Calculated properties

Co2PdAl3 intermetallic in P4/mmm; HSE; density of states within about 0.2 eV of the Fermi energy: 0.152 states/eV per atom; Voigt–Reuss–Hill shear modulus: 113.4 GPa; VRH Young's modulus: 283.3 GPa; C11: 369.5 GPa; C12: 69.64 GPa; C13: 135.6 GPa
NaCaNpBr6 in P-31c; r2SCAN+U; magnetic moment: 0.44 μB per atom
Cu2ZnSnTe2Se2 in C2; HSE; computed band gap: 0.57 eV
cadmium zinc beryllium telluride Cd2ZnBe7Te10 in C2; r2SCAN+rVV10; largest eigenvalue of κ_lat (r2SCAN, phonon BTE, T = 300 K): 9.41 W m-1 K-1